Calculated properties

| Formula | Case | Method | Remark | Standard deviation over sites of the vertical level above valence band (charge -1 to 0) [eV] | Standard deviation over sites of the vertical level above valence band (charge -1 to -2) [eV] | Standard deviation over sites of the vertical level above valence band (charge -2 to -1) [eV] |
|---|---|---|---|---|---|---|
| amorphous O-La (40 at.% La, balance O) | point defect Ga$_\text{La}$ | HSE06 | this method missed its lab check; a learned potential made the glass | 0.27 | 0.18 | 0.12 |